DFT results

When Eu(OH)Br (space group C2/m) is calculated with r2SCAN shifted to the HSE06 gap, the calculated onset above band gap is 0.79 eV, the onset of direct absorption at 10 per μm is 3.38 eV, the direct absorption at 589 nm is 0.00 per μm and the efficiency of an ideal solar cell 0.5 μm thick by direct absorption is 6.7 %.
We ran r2SCAN shifted to the HSE06 gap on GdBi₂O₄Br (space group P4/mmm) and found that its calculated onset above band gap is 1.09 eV, its onset of direct absorption at 10 per μm is 4.51 eV, its direct absorption at 589 nm is 0.00 per μm and its efficiency of an ideal solar cell 0.5 μm thick by direct absorption is 1.5 %.
When LiCdInO3 (space group P21/m) is calculated with r2SCAN shifted to the HSE06 gap, the calculated onset above band gap is 0.40 eV, the onset of direct absorption at 10 per μm is 3.95 eV, the direct absorption at 589 nm is 0.00 per μm and the efficiency of an ideal solar cell 0.5 μm thick by direct absorption is 5.8 %.
We ran r2SCAN+rVV10 shifted to the HSE06 gap on CaMgSbI (space group R3̄m) and found that its calculated onset above band gap is 1.08 eV, its onset of direct absorption at 10 per μm is 3.26 eV, its direct absorption at 589 nm is 0.00 per μm and its efficiency of an ideal solar cell 0.5 μm thick by direct absorption is 2.6 %.
We ran r2SCAN+rVV10 shifted to the HSE06 gap on K₂Mg₃SiAs₄ (space group C222) and found that its calculated onset above band gap is 0.57 eV, its onset of direct absorption at 10 per μm is 2.34 eV, its direct absorption at 589 nm is 0.34 per μm and its efficiency of an ideal solar cell 0.5 μm thick by direct absorption is 13.8 %.
We ran r2SCAN+rVV10 shifted to the HSE06 gap on P₂TeS₈ (space group C2/m) and found that its calculated onset above band gap is 0.44 eV, its onset of direct absorption at 10 per μm is 2.26 eV, its direct absorption at 589 nm is 0.52 per μm and its efficiency of an ideal solar cell 0.5 μm thick by direct absorption is 16.9 %.
When ZnV2O(PO4)2 (space group Pnma) is calculated with r2SCAN+U shifted to the HSE06 gap, the calculated onset above band gap is 0.10 eV, the onset of direct absorption at 10 per μm is 3.40 eV, the direct absorption at 589 nm is 0.00 per μm and the efficiency of an ideal solar cell 0.5 μm thick by direct absorption is 9.2 %.
When CoV₃O₈ (space group P1) is calculated with r2SCAN+U shifted to the HSE06 gap, the calculated onset above band gap is 0.09 eV, the onset of direct absorption at 10 per μm is 2.59 eV, the direct absorption at 589 nm is 0.00 per μm and the efficiency of an ideal solar cell 0.5 μm thick by direct absorption is 13.7 %.
We ran r2SCAN shifted to the HSE06 gap on SrMg₂ReN₄ (space group Pmn2₁) and found that its calculated onset above band gap is 0.04 eV, its onset of direct absorption at 10 per μm is 1.31 eV, its direct absorption at 589 nm is 16 per μm and its efficiency of an ideal solar cell 0.5 μm thick by direct absorption is 31.2 %.
When CrSnVO₆ (space group P4₂nm) is calculated with r2SCAN+U shifted to the HSE06 gap, the calculated onset above band gap is 0.09 eV, the onset of direct absorption at 10 per μm is 2.35 eV, the direct absorption at 589 nm is 4.7 per μm and the efficiency of an ideal solar cell 0.5 μm thick by direct absorption is 22.4 %.